First-principles data

| formula | symmetry | functional | ⟨q_Bader⟩(U) [e] | ⟨q_Bader⟩(Se) [e] | ⟨q_Bader⟩(Cl) [e] |
|---|---|---|---|---|---|
| USe₂Cl₂ | C2/m, monoclinic | r2SCAN+rVV10 | 2.14 | -0.42 | -0.65 |